First-principles data

tetragonal TaRuRh2 in P4/mmm
functional: GGA-PBEsol
lowest Γ-point phonon frequency excluding acoustic modes (imaginary reported as negative): 135.1 cm⁻¹

β-W(110)/tetragonal AlInAs2(100) [zincblende (110)] interface
functional: r²SCAN+rVV10
remark: this method failed a lab check: work of separation
work of separation: 3.20 J/m^2

orthorhombic Pd5Al3 in Pbam, Li-for-Al substitution (Li_Al) (8-fold site), substitution level 1/12
functional: r²SCAN+rVV10
energy of substitution: 0.89 eV

trigonal TiPtZn in P-3m1
functional: r²SCAN
perceptual lightness L*: 80
CIELAB a*: -2
CIE b*: 5
C*_ab: 5